When rhombohedral CsGeI3 is calculated with SCAN, the unit cell volume (hexagonal axes, 15 atoms) is 622.8 Å³. When Mg3Ni7B2 (space group R-3m) is calculated with r2SCAN, the cell volume (hexagonal axes, Z = 3) is 418.0 Å³. When CsCl-type VRu is calculated with OFR2, the unit cell volume (2 atoms) is 26.41 Å³ and the volume per atom is 13.20 Å³. We ran r2SCAN on MgPtPdAu (space group Pmmm) and found that its unit-cell volume is 63.11 Å³ and its number of atoms in the cell is 4. When ZrNiP (space group P-6m2) is calculated with r2SCAN+rVV10, the cell volume (Z = 1) is 43.86 Å³ and the volume per atom is 14.62 Å³. When CuPdF6 (space group P-1) is calculated with r2SCAN, the unit cell volume (Z = 2) is 190.4 Å³ and the volume per atom is 11.90 Å³. We ran r2SCAN on Cr2Ru5Ir (space group I4/mmm) (remark: not the ground state; doubtful: the cells may be in different spin or electronic states, so their differences needn't come from the stated change) and found that its volume of the unit cell (Z = 2) is 210.7 Å³. We ran r2SCAN on Mg2IrAg (space group F-43m) and found that its unit-cell volume (16 atoms) is 264.2 Å³. We ran rigid-ion Morse (force field) on ZrO2 (space group C2/m) and found that its volume of the conventional unit cell is 266.0 Å³ and its number of formula units Z is 6. We ran r2SCAN+rVV10 on YAl3Cl12 (space group P3112) and found that its volume of the conventional unit cell (48 atoms) is 1419 Å³. When Cs2PbSe2S (space group C2/m) is calculated with r2SCAN+rVV10, the cell volume V (24 atoms) is 937.0 Å³ and the volume per atom is 39.04 Å³. When Cs2P3 (space group Fddd) is calculated with r2SCAN+rVV10, the conventional cell volume (Z = 16) is 2811 Å³ and the volume per atom is 35.14 Å³.